Computed values

According to DFT-r2SCAN, Mn3GaC (space group Pm-3m) has a manganese 3d occupation number per atom of 5.6, a barycentre of the filled part of the Mn 3d band referenced to the Fermi energy of -3.06 eV, a gallium 4s occupation number per atom of 1.4, a barycentre of the filled part of the Ga 4s band referenced to the Fermi energy of -7.39 eV, a gallium 4p occupation number per atom of 2.7 and a barycentre of the filled part of the Ga 4p band referenced to the Fermi energy of -3.37 eV. According to r2SCAN+rVV10 with HSE06 band edges, N on S's site in GeS2 (space group P42/nmc) has a zero-phonon transition energy for electron capture by the q = 0 defect of 1.29 eV, a Franck–Condon relaxation energy on electron trapping by the 0 charge state of 0.52 eV, a mean phonon energy E_ph for capture of an electron by the 0 charge state of 44 meV, a lower bound on the electron–phonon coupling strength (Huang–Rhys S) for electron capture at defect charge 0 of 11.8, a configuration-coordinate crossing-point barrier for electron capture by the 0 charge state of 0.28 eV and an emission peak energy for radiative electron capture in charge state 0 of 0.77 eV. According to r2SCAN+rVV10, Ca3TeSe2 (space group P-3m1, no. 164) (at T = 300 K) has a lattice contribution to the thermal conductivity along a within one grain of size 100 nm of 4.8 W/m·K, a grain-interior phonon thermal conductivity parallel to b at 100 nm grain size of 4.8 W/m·K and a phonon thermal conductivity in the c direction inside one 100 nm grain of 4.2 W/m·K. According to DFT-r2SCAN, Mg2PdGa6 (space group C2/m) has an interband contribution to ε_2 at 0.5 eV of 89, an interband contribution to ε_2 at 0.75 eV of 75, an interband contribution to ε_2 at 1 eV of 51, an interband contribution to ε_2 at 1.25 eV of 49, an interband contribution to ε_2 at 1.5 eV of 42 and an interband contribution to ε_2 at 2 eV of 29.